First-principles data

Ba3Y3ScTe8 (R-3m) by r2SCAN+rVV10 -> energy above the convex hull 50 meV per atom, cohesion energy 4.70 eV atom⁻¹, DOS(E_F) 0.34 per eV per atom, bare linear specific-heat coefficient γ_b 12.0 mJ/(mol K²), calculated density 5.35 g/cm³, E_form (SOC) -1.763 eV atom⁻¹
Sc6Fe2Al (Immm) by r2SCAN -> energy above the convex hull 54 meV per atom, cohesion energy 4.25 eV atom⁻¹, DOS(E_F) 0.77 per eV per atom, bare linear specific-heat coefficient γ_b 16.29 mJ/(mol K²), calculated density 3.70 g/cm³
MgHf4Se8 (C2/m) by r2SCAN -> energy above the convex hull 6 meV per atom, cohesion energy 5.15 eV atom⁻¹, DOS(E_F) 0.33 per eV per atom, bare linear specific-heat coefficient γ_b 10.1 mJ/(mol K²), calculated density 7.24 g/cm³, E_form (SOC) -1.498 eV atom⁻¹
Ta7Ni (I4/mmm), external pressure of 4.5 GPa by PBEsol+DMFT -> linear specific heat coefficient γ 12.952 mJ/(mol K²)
Ba2AuGa3 (Fmmm) by r2SCAN -> energy above the convex hull 47 meV per atom, cohesion energy 3.28 eV atom⁻¹, DOS(E_F) 0.57 per eV per atom, bare linear specific-heat coefficient γ_b 8.10 mJ/(mol K²), calculated density 6.57 g/cm³, E_form (SOC) -0.617 eV atom⁻¹
Ba2HfTaO6 (Fm-3m) by r2SCAN -> energy above the convex hull 37 meV per atom, cohesion energy 6.93 eV atom⁻¹, DOS(E_F) 0.21 per eV per atom, bare linear specific-heat coefficient γ_b 4.9 mJ/(mol K²), calculated density 8.59 g/cm³, E_form (SOC) -3.379 eV atom⁻¹
Zr5CP3 (P6_3/mcm) by r2SCAN -> energy above the convex hull 81 meV per atom, cohesion energy 6.40 eV atom⁻¹, DOS(E_F) 0.54 per eV per atom, bare linear specific-heat coefficient γ_b 11.43 mJ/(mol K²), calculated density 6.34 g/cm³
Mg4MnSe5 (I-4) by r2SCAN+rVV10 -> lattice vibrational entropy at 50 K 44 J/(mol K), lattice vibrational entropy at 100 K 118 J/(mol K), lattice vibrational entropy at 200 K 244 J/(mol K), lattice vibrational entropy at 298 K 332 J/(mol K), lattice vibrational entropy at 600 K 499 J/(mol K), lattice vibrational entropy at 1000 K 625 J/(mol K)
V5Ru6Ge (P2/m) by r2SCAN -> energy above the convex hull 2 meV per atom, cohesion energy 5.78 eV atom⁻¹, DOS(E_F) 0.50 per eV per atom, bare linear specific-heat coefficient γ_b 14.3 mJ/(mol K²), calculated density 9.63 g/cm³
Sr2Pd3Al5 (Ibam) by r2SCAN -> energy above the convex hull 61 meV per atom, cohesion energy 4.04 eV atom⁻¹, DOS(E_F) 0.42 per eV per atom, bare linear specific-heat coefficient γ_b 10.0 mJ/(mol K²), calculated density 5.16 g/cm³
Ti4GeN2 (Cmcm), temperature: 800 by PET-MAD, anharmonic (SCPH), on a structure that the potential relaxed and DFT didn't -> MLP-based SCPH phonon entropy S_ph at 800 K 291.9 J/(mol K), dynamical stabilization temperature (SCPH, machine-learned potential) 0.0 K, σ^A (800 K, SCPH, MLIP, no zero-point motion) 0.24
LaFeGa (C2/m) by r2SCAN -> energy above the convex hull 184 meV per atom, cohesion energy 4.09 eV atom⁻¹, DOS(E_F) 0.50 per eV per atom, bare linear specific-heat coefficient γ_b 3.54 mJ/(mol K²), calculated density 6.78 g/cm³
TiAuAl (Immm) by PBEsol+DMFT -> linear specific heat coefficient γ 8.040 mJ/(mol K²)
La2Ir2Pd (C2/m) by PBEsol+DMFT -> linear specific heat coefficient γ 7.795 mJ/(mol K²)
ZrSb2 (I4/mcm) by r2SCAN, harmonic -> ω_upper/ω_lower of the lowest phonon gap (r2SCAN, 1 if none) 1, vibrational zero-point energy at the r²SCAN level 25.1 meV per atom, DFT (r2SCAN) vibrational entropy at T = 298 K 114.6 J/(mol K)
VCo2B4 (Immm) by PBEsol+DMFT -> linear specific heat coefficient γ 7.196 mJ/(mol K²)